Computed values

Compound  Symmetry  Method  Result
MgSiO₃  R3c, no. 161  PET-OMat-S (machine-learned potential)  volume of the unit cell (hexagonal axes, Z = 6) 259.0 Å³
tantalum vanadium nitride TaVN₂  P-6, no. 174  PW91  volume of the unit cell (Z = 3) 125.7 Å³
cesium lithium indium fluoride Cs₂LiInF₆  P6₃mc, no. 186  r2SCAN meta-GGA  volume of the unit cell 340.2 Å³; number of formula units Z 2; volume per atom 17.01 Å³
scheelite-type NaO₄I  I4₁/a, no. 88  r2SCAN meta-GGA  volume of the unit cell (Z = 4) 330.7 Å³
WZ InP  -  PBE+D4  volume of the unit cell 102.2 Å³; number of formula units Z 2
CuCoSeTe  R3m  DFT (PBEsol)  volume of the unit cell (hexagonal axes, Z = 3) 201.5 Å³
rubidium zinc phosphide RbZn₄P₃  R-3m, no. 166  DFT (PBEsol)  volume of the unit cell (hexagonal axes) 481.6 Å³; number of formula units Z 3
NaTa4Sb2  I4/mmm  r2SCAN+rVV10  volume of the unit cell (Z = 2) 291.2 Å³
Ge₃SiO₈  C2/m, no. 12  PET-OMAD-S (machine-learned potential)  volume of the unit cell 216.2 Å³; number of formula units Z 2
lanthanum aluminum lead germanide La₂Al₂Pb₃Ge  P3m1, no. 156  PET-OMAD-S (machine-learned potential)  volume of the unit cell 221.0 Å³; number of formula units Z 1; volume per atom 27.62 Å³
triclinic WCuO₄  P-1, no. 2  r2SCANh  volume of the unit cell (12 atoms) 132.8 Å³
bismuth platinum selenide BiPtSe  P2₁3, no. 198  r2SCAN meta-GGA  volume of the unit cell (Z = 4) 275.2 Å³
ordered Ga₀.₂₅Al₀.₇₅N  Pmn2₁, no. 31  BEEF-vdW  volume of the unit cell 175.2 Å³; number of atoms in the cell 16
calcium gold gallium germanide Ca₂Au₄GaGe₃  P-4m2, no. 115  DFT (PBEsol)  volume of the unit cell (10 atoms) 200.0 Å³
V-W-Mo compound VW₂Mo₂  C2/m, no. 12  r2SCAN meta-GGA  volume of the unit cell (Z = 2) 152.6 Å³
barium phosphide BaP₃  C2/m, no. 12  PET-OMat-S (machine-learned potential)  volume of the unit cell (Z = 4) 406.6 Å³; volume per atom 25.41 Å³